BBiO3 (P2/c, #13) | r²SCAN (remark: has imaginary modes) | largest imaginary phonon frequency: -71 cm⁻¹ | maximum phonon frequency: 1397 cm⁻¹ | frequency of the highest longitudinal optical (LO) mode at the Γ point: 1397 cm⁻¹
FeNaS2 (C2/m, #12) | r2SCAN+rVV10 (remark: has imaginary modes) | largest imaginary phonon frequency: -29 cm⁻¹ | maximum phonon frequency: 411 cm⁻¹ | frequency of the highest longitudinal optical (LO) mode at the Γ point: 410 cm⁻¹
ClF5Mn3 (Cmmm, #65) | r2SCAN+U (remark: has imaginary modes) | largest imaginary phonon frequency: -32 cm⁻¹ | maximum phonon frequency: 479 cm⁻¹ | frequency of the highest longitudinal optical (LO) mode at the Γ point: 464 cm⁻¹
As3Ba5 (P6_3/mcm, #193) | r2SCAN+rVV10 (remark: has imaginary modes) | largest imaginary phonon frequency: -24 cm⁻¹